formula & space group & theory & result \\
\hline
EuLiP & P63/mmc & DFT-r2SCAN & unit cell volume (6 atoms) 122.4 Å³ \\
YZr3In2 & P4/mmm & DFT-r2SCAN & cell volume 143.6 Å³; number of atoms in the cell 6 \\
WTi4 & C2/m & MACE-MPA-0 (machine-learned potential) & volume of the conventional unit cell 166.6 Å³; number of formula units Z 2; volume per atom 16.66 Å³ \\
La3ZnGaSeS6 & P63 & r2SCAN+rVV10 & cell volume V (Z = 2) 565.0 Å³; volume per atom 23.54 Å³ \\